Computed values

According to r2SCAN meta-GGA, ZrPt2Cu in P4/mmm has a convex hull distance ΔE_hull of 58 meV atom⁻¹, a cohesive energy of 6.08 eV atom⁻¹, a DOS(EF) of 0.25 per eV per atom, a band-structure Sommerfeld coefficient γ_band of 2.40 mJ/(mol K²), a density of 14.1 g cm⁻³ and a ΔHf (incl. SOC) of -0.816 eV atom⁻¹. According to GGA-PBEsol, Pt4Sb4ScY3 in P-43m has a mean linear thermal expansivity at 300 K of 9.280 10⁻⁶/K, a thermodynamic Grüneisen parameter γth at 300 K of 1.805, an isobaric heat capacity at 300 K of 291.5 J/(mol K) and an entropy at 298.15 K of 449.9 J/(mol K). According to PBEsol+DMFT, IrRu2Si3 in P4/mmm has an electronic specific heat coefficient Cel/T of 7.680 mJ/(mol K²). At the PBEsol+DMFT level, RhSn2 in Fm-3m shows an electronic specific heat coefficient Cel/T of 2.742 mJ/(mol K²).